DFT results

We ran r2SCAN+U shifted to the HSE06 gap on NiMg5O6 in C2/m and found that its static refractive index n(0) is 1.74, its electronic dielectric constant is 3.04, its optical constant n at 589 nm is 1.76, its zero-frequency electronic birefringence Δn(0) is 0.002, its birefringence at 589 nm is 0.003 and its Abbe number is 58. We ran r2SCAN shifted to the HSE06 gap on RbK2YbV2O8 in P-3m1 and found that its static refractive index n(0) is 1.71, its electronic dielectric constant is 2.94, its optical constant n at 589 nm is 1.73, its zero-frequency electronic birefringence Δn(0) is 0.044, its birefringence at 589 nm is 0.045 and its Abbe number is 54. We ran r2SCAN shifted to the HSE06 gap on Ba4B8TeO19 in Cc and found that its static refractive index n(0) is 1.75, its electronic dielectric constant is 3.05, its optical constant n at 589 nm is 1.76, its zero-frequency electronic birefringence Δn(0) is 0.038, its birefringence at 589 nm is 0.039 and its Abbe number is 65. When Ba4RbP3O in I4/mcm is calculated with r2SCAN+rVV10 shifted to the HSE06 gap, the static refractive index n(0) is 2.53, the electronic dielectric constant is 6.40, the optical constant n at 589 nm is 2.90, the zero-frequency electronic birefringence Δn(0) is 0.032, the birefringence at 589 nm is 0.112 and the photon energy hν at the 1 per micron onset of direct absorption is 2.07 eV. When RbNaSe in P4/nmm is calculated with r2SCAN+rVV10 shifted to the HSE06 gap, the static refractive index n(0) is 1.93, the electronic dielectric constant is 3.72, the optical constant n at 589 nm is 2.02, the zero-frequency electronic birefringence Δn(0) is 0.026, the birefringence at 589 nm is 0.029 and the Abbe number is 12. When Tl3FrCl8 in P-3m1 is calculated with r2SCAN+rVV10 shifted to the HSE06 gap, the static refractive index n(0) is 1.71, the electronic dielectric constant is 2.94, the optical constant n at 589 nm is 1.79, the zero-frequency electronic birefringence Δn(0) is 0.058, the birefringence at 589 nm is 0.077 and the Abbe number is 11. We ran r2SCAN shifted to the HSE06 gap on NpMg2K3S6 in C2/m and found that its static refractive index n(0) is 2.22, its electronic dielectric constant is 4.91, its optical constant n at 589 nm is 2.44, its zero-frequency electronic birefringence Δn(0) is 0.153, its birefringence at 589 nm is 0.310 and its photon energy hν at the 1 per micron onset of direct absorption is 2.26 eV. We ran r2SCAN+rVV10 shifted to the HSE06 gap on C10H8I2N2Zn in C2/c and found that its static refractive index n(0) is 1.87, its electronic dielectric constant is 3.50, its optical constant n at 589 nm is 1.94, its zero-frequency electronic birefringence Δn(0) is 0.283, its birefringence at 589 nm is 0.348 and its Abbe number is 15. When Ba5Os3O15Cl in P63cm is calculated with r2SCAN shifted to the HSE06 gap, the static refractive index n(0) is 2.05, the electronic dielectric constant is 4.22, the optical constant n at 589 nm is 2.15, the zero-frequency electronic birefringence Δn(0) is 0.056, the birefringence at 589 nm is 0.068 and the photon energy hν at the 1 per micron onset of direct absorption is 2.46 eV. We ran r2SCAN+rVV10 shifted to the HSE06 gap on SrZnCl4 in I41/a and found that its static refractive index n(0) is 1.76, its electronic dielectric constant is 3.08, its optical constant n at 589 nm is 1.78, its zero-frequency electronic birefringence Δn(0) is 0.015, its birefringence at 589 nm is 0.017 and its Abbe number is 45. We ran r2SCAN+U shifted to the HSE06 gap on Li4FeW2SbO12 in P1 and found that its static refractive index n(0) is 2.20, its electronic dielectric constant is 4.83, its optical constant n at 589 nm is 2.29, its zero-frequency electronic birefringence Δn(0) is 0.041, its birefringence at 589 nm is 0.051 and its Abbe number is 17. When AlCuGeS4 in I-4 is calculated with r2SCAN shifted to the HSE06 gap, the static refractive index n(0) is 2.46, the electronic dielectric constant is 6.07, the optical constant n at 589 nm is 2.63, the zero-frequency electronic birefringence Δn(0) is 0.062, the birefringence at 589 nm is 0.093 and the Abbe number is 9.8.